Compound & Space group & Method & Remark & Result \\
\hline
tellurium(10-10) on top of gadolinium niobate (010) & - & r²SCAN+rVV10 & - & separation work 0.257 J/m^2; minimum interfacial distance 2.82 Å; interface dipole potential -0.0615 eV \\
Hf$_{7}$W$_{6}$O$_{30}$ & P3 & DFT (PBEsol) & without LO-TO splitting & highest Γ-point phonon frequency 979 cm^-1 \\